{"formula": "monoclinic Tl3P11", "sg": "Cm, No. 8", "xc": "r2SCAN", "calculated density [g/cc]": 4.48, "formation energy ΔEcp relative to the most competing phases [meV atom⁻¹]": 76, "atomization energy per atom [eV/atom]": 3.10}